{"compound": "orthorhombic ErNiSn₄", "space_group": "Cmmm", "system": "(041) face, spin-restricted", "method": "DFT-r2SCAN", "vacuum work function [eV]": 4.07}
{"compound": "tetragonal La₂Ga₃Al₅", "space_group": "P-4m2", "method": "DFT-r2SCAN", "lightness in the CIE L*a*b* color space": 81, "redness (a*)": 4, "b*": -1, "metric chroma C*ab": 4}
{"compound": "cubic Li₂CuSb", "space_group": "F-43m", "method": "r²SCAN+rVV10", "κ_lat along the a axis at 300 K from the phonon Boltzmann equation in r2SCAN [W m⁻¹ K⁻¹]": 4.44, "lattice thermal conductivity along the b axis at 300 K (BTE, r2SCAN) [W m⁻¹ K⁻¹]": 4.44, "r2SCAN BTE lattice thermal conductivity along c at 300 K [W m⁻¹ K⁻¹]": 4.44, "MFP below which phonons contribute 50% of κ_lat at 300 K (r²SCAN, BTE) [nm]": 12.5, "r2SCAN-BTE orientationally averaged lattice thermal conductivity at 300 K in the isotopically pure limit [W m⁻¹ K⁻¹]": 4.49, "proportion of heat-carrying phonon scattering due to four-phonon interactions in an r2SCAN BTE calculation at 300 K [%]": 25.1}
{"compound": "Ca2Rh3Ga5", "space_group": "Ibam", "method": "DFT-r2SCAN", "unscreened Drude plasma energy [eV]": 2.59, "minimum Drude plasma frequency over polarization directions [eV]": 2.39, "energy of the lowest-lying plasmon [eV]": 14.09, "−ε1/ε2 at 633 nm": 0.21, "solar absorptance at zero transmittance [%]": 44, "daylight transmission at 10 nm thickness [%]": 30}
{"compound": "monoclinic AgBO₂", "space_group": "Cc", "method": "DFT-r2SCAN", "dominant Raman mode frequency [cm-1]": 52, "strongest Raman peak area as % of total spectral area": 42, "Raman scattering efficiency of the most intense mode [×10⁻⁹ per cm per sr]": 120, "total Raman scattering efficiency S [×10⁻⁹ per cm per sr]": 270, "average electronic dielectric constant": 3.30}
{"compound": "orthorhombic HfPd₃Au₂", "space_group": "Cmmm", "method": "HSE12", "min. optical phonon freq. at Γ (imag. as negative) [cm-1]": 84.10}
{"compound": "orthorhombic Ba₂Au₃Zn₂", "space_group": "Cmcm", "method": "DFT-r2SCAN", "DOS at the Fermi level (SOC included) [per eV per atom]": 0.47}
{"compound": "monoclinic Rb₂NaNpS₄", "space_group": "P2/m", "method": "r²SCAN+rVV10", "E_form [eV atom⁻¹]": -1.52}
{"compound": "orthorhombic RuSi", "space_group": "Immm", "method": "DFT-r2SCAN", "shear modulus [GPa]": 117, "elastic modulus [GPa]": 302, "lateral contraction ratio ν": 0.29, "density [g/cm^3]": 8.07, "B [GPa]": 236, "elastic anisotropy (universal index)": 0.76, "measured": "RuSi (cubic): density = 8.246 g/cm³"}
{"compound": "orthorhombic CaIn₅", "space_group": "Cmmm", "method": "DFT-r2SCAN", "Vzz(Ca) [×10²¹ V/m²]": 0.23, "asymmetry parameter of the electric field gradient at Ca": 0.96, "magnitude of the Ca quadrupole coupling constant [MHz]": 0.224, "highest-frequency Ca NQR line [MHz]": 0.043}
{"compound": "MgTi₀.₂₅Ge₀.₇₅O₃", "space_group": "R-3", "system": "random substitutional alloy", "method": "DFT-r2SCAN", "E_form [eV atom⁻¹]": -2.56}
{"compound": "Ir(001)/rock salt-structured BaO(001) stack", "method": "r²SCAN+rVV10", "film–substrate separation [Å]": 2.21}
{"compound": "C7H5CuN3O2", "space_group": "Pnma", "method": "r²SCAN+rVV10", "Vzz(Cu) [×10²¹ V/m²]": -7.08, "asymmetry parameter of the electric field gradient at Cu": 0.37, "magnitude of the Cu quadrupole coupling constant [MHz]": 37.7, "highest-frequency Cu NQR line [MHz]": 19.3, "Vzz(O) [×10²¹ V/m²]": 11.1, "asymmetry parameter of the electric field gradient at O": 0.97}
{"compound": "K2Li2NpTe4", "space_group": "C2/m", "method": "r²SCAN+rVV10", "Vzz(K) [×10²¹ V/m²]": -0.39, "asymmetry parameter of the electric field gradient at K": 0.14, "magnitude of the K quadrupole coupling constant [MHz]": 0.572, "highest-frequency K NQR line [MHz]": 0.287, "Vzz(Li) [×10²¹ V/m²]": -0.023, "asymmetry parameter of the electric field gradient at Li": 0.54}
{"compound": "double perovskite MgLa₂GeO₆", "system": "under 5 GPa", "method": "PBE0", "min. optical phonon freq. at Γ (imag. as negative) [cm-1]": 39.21}
{"compound": "NiIr2", "space_group": "C2/m", "method": "DFT-r2SCAN", "total magnetic moment per atom [μ_B/atom]": 0.00}
{"compound": "cubic YB₆", "space_group": "Pm-3m", "method": "RPBE", "effective isotropic shear modulus μ [GPa]": 74.2, "orientation-averaged Young's modulus [GPa]": 194, "aggregate Poisson's ratio": 0.306, "C11 [GPa]": 440, "C12 [GPa]": 29.1, "C13 [GPa]": 29.1, "measured": "Young's modulus = 383 GPa"}
{"compound": "orthorhombic La₂Ir₅Zn₅", "space_group": "Pmmm", "method": "DFT-r2SCAN", "elastic constant C11 [GPa]": 272, "elastic constant C12 [GPa]": 118, "elastic constant C13 [GPa]": 93.5, "elastic constant C22 [GPa]": 260, "elastic constant C23 [GPa]": 103, "elastic constant C33 [GPa]": 254}
{"compound": "CsAlF4", "space_group": "P4/mbm", "system": "on the lattice of RbAlF4", "method": "DFT (LDA)", "calculated band gap Eg [eV]": 7.53}
{"compound": "trigonal Mg₂CdO₃", "space_group": "P-3m1", "method": "Boltzmann equation in r²SCAN", "relative coherence contribution to the lattice thermal conductivity at 300 K (BTE, r2SCAN) [%]": 3.72, "lattice thermal conductivity anisotropy κ_max/κ_min at 300 K (r2SCAN)": 1.46, "lattice thermal conductivity along the least conductive direction at 300 K (r2SCAN) [W m⁻¹ K⁻¹]": 8.01, "mean fractional phonon linewidth ⟨Γ/ω⟩ at T = 300 K from r²SCAN [%]": 1.9, "mean κ_lat at T = 300 K obtained by solving the phonon Boltzmann equation with r2SCAN force constants [W m⁻¹ K⁻¹]": 10.45}
{"compound": "monoclinic MgZn₂O₃", "space_group": "Cc", "method": "DFT-r2SCAN", "remark": "signs depend on the cell's orientation", "electronic EO coefficient r33^el [pm/V]": -1.91, "electronic EO coefficient r11^el [pm/V]": 1.25, "electronic EO coefficient r62^el [pm/V]": -1.28, "electronic EO coefficient r21^el [pm/V]": -1.29, "electronic EO coefficient r13^el [pm/V]": 0.91, "electronic EO coefficient r51^el [pm/V]": 0.91}
{"compound": "monoclinic Pd₅B₂(100) on top of 4H SiC(11-20)", "method": "r²SCAN+rVV10", "remark": "this method failed a lab check: work of separation", "work of separation (WoS) [J m-2]": 2.86}
{"compound": "tetragonal Ba₂RhAu₃Sn₄", "space_group": "P-4m2", "method": "DFT-r2SCAN", "unscreened Drude plasma energy [eV]": 4.40, "minimum Drude plasma frequency over polarization directions [eV]": 2.70, "energy of the lowest-lying plasmon [eV]": 11.27, "−ε1/ε2 at 633 nm": 0.39, "solar absorptance at zero transmittance [%]": 40, "daylight transmission at 10 nm thickness [%]": 37}
{"compound": "cubic LaTe(100) on top of hexagonal SrAgP(10-12)", "method": "r²SCAN+rVV10", "shortest film–substrate distance [Å]": 2.79, "interface dipole potential [eV]": 0.07}
{"compound": "α-CdP₂(100) on top of tetragonal Ca₄Sb₂O(001)", "method": "r²SCAN+rVV10", "work of separation (WoS) [J m-2]": 0.66, "shortest film–substrate distance [Å]": 2.86, "interface dipole potential [eV]": 0.65}
{"compound": "orthorhombic BaIrZn₂", "space_group": "Cmcm", "method": "DFT-r2SCAN", "elastic constant C11 [GPa]": 114, "elastic constant C12 [GPa]": 29.4, "elastic constant C13 [GPa]": 50.5, "elastic constant C22 [GPa]": 87.7, "elastic constant C23 [GPa]": 37.8, "elastic constant C33 [GPa]": 62.4}
{"compound": "rhombohedral Ta₂V₃Cr", "space_group": "R-3m", "method": "DFT-r2SCAN", "shear modulus [GPa]": 85.8, "elastic modulus [GPa]": 228, "lateral contraction ratio ν": 0.33, "density [g/cm^3]": 10.7, "B [GPa]": 224, "elastic anisotropy (universal index)": 0.05}
{"compound": "C14 ScRu₂", "system": "(0001) face, half a layer of Ru termination above Sc", "method": "DFT-r2SCAN", "direction-averaged surface stress (tensile positive) [N/m]": 1.3}
{"compound": "tetragonal SrTaIr₂Al", "space_group": "I-4m2", "method": "LAK", "DOS near EF (about ±0.2 eV) [states/eV per atom]": 0.603}
{"compound": "triclinic SnBSe₃", "space_group": "P1", "method": "r²SCAN+rVV10", "linear pressure coefficient of Eg [meV/GPa]": -195, "calculated volumetric deformation potential of the energy gap [eV]": 4.21, "calculated hydrostatic deformation potential of the lowest direct gap (dE/d ln V) [eV]": 4.19, "B [GPa]": 21.6}
{"compound": "KBeAs", "space_group": "Pnma", "method": "r²SCAN+SOC", "r2SCAN+SOC band gap [eV]": 2.07}
{"compound": "Ag2TeSeS2", "space_group": "Cc", "method": "r²SCAN+rVV10", "bulk-to-shear modulus ratio": 2.78, "longitudinal elastic wave velocity (vl) [km s⁻¹]": 2.53, "transverse wave speed cT [km s⁻¹]": 1.25, "average elastic wave velocity vm [km s⁻¹]": 1.40, "ΘD [K]": 146, "minimum lattice contribution to the thermal conductivity [W m⁻¹ K⁻¹]": 0.34}